Simulation summary

formula & symmetry & experiment & method & heat of formation [eV atom⁻¹] \\
\hline
AlCoFeGe & P4mm & - & DFT (r2SCAN) & -0.12 \\
Sb$_9$Te$_{20}$Tl$_{10}$ & I4/m & - & r2SCAN+rVV10 & -0.20 \\
ordered In$_{0.25}$Al$_{0.75}$P$_{0.75}$As$_{0.25}$ & Pmm2 & - & DFT (r2SCAN) & -0.61 \\
Co$_3$Nb & P6$_3$mc & Co3Nb (phase not stated): formation enthalpy = -14.1 kcal/mol (298 K) & vdW-DF-cx & -0.12 \\